Simulation summary

We ran DFT-r2SCAN on La<sub>2</sub>AlSi<sub>2</sub> in P4/mbm and found that its incompressibility is 67 GPa.